crystal & symmetry & theory & result \\
\hline
FeNi$_{3}$GaAl$_{3}$ & P4mm & GGA-PBE & conventional cell volume (Z = 1) 96.79 Å³ \\
NbTa2C3 & I4/mmm & r²SCAN & cell volume V 133.9 Å³; number of atoms in the cell 12 \\
UFeGa & P$\bar{6}$2m & PET-OMat-S (machine-learned potential) & volume of the conventional unit cell 147.9 Å³; number of formula units Z 3 \\
AgCuCdSnSe4 & C2 & MACE-MPA-0 (machine-learned potential) & volume of the conventional unit cell (Z = 2) 434.3 Å³ \\
VIn$_{15}$P$_{16}$ & I$\bar{4}$3m & r²SCAN+rVV10 & unit-cell volume 1610 Å³; number of atoms in the cell 64 \\
Pd$_{5}$GeP & P4/mmm & r²SCAN & volume of the unit cell (7 atoms) 104.5 Å³ \\
Sn$_{2}$Si$_{3}$CGe$_{4}$ & Imm2 & vdW-DF & conventional cell volume (Z = 2) 473.8 Å³ \\
RhPb2 & I4/mcm & GGA-PBEsol & conventional cell volume (Z = 4) 258.7 Å³ \\